Q: What does hybrid DFT (HSE06) give for FeCaOS (P21) (-1.2% isotropic strain within the (100) plane)?
A: The longest Ca bond length in the first coordination shell is 2.305 Å.